Calculated properties

r²SCAN gives PdCuSb₂ [P3̄m1, No. 164] a volume-normalized absorption cross section of a small nanosphere in water (400–700 nm) of 17 μm²/μm³ and a volume-normalized absorption cross section of a small nanosphere in water (700–1350 nm) of 2.6 μm²/μm³.
r²SCAN gives Nb₂W₃Mo₄ [P3̄m1, No. 164] a volume-normalized absorption cross section of a small nanosphere in water (400–700 nm) of 10 μm²/μm³ and a volume-normalized absorption cross section of a small nanosphere in water (700–1350 nm) of 3.9 μm²/μm³.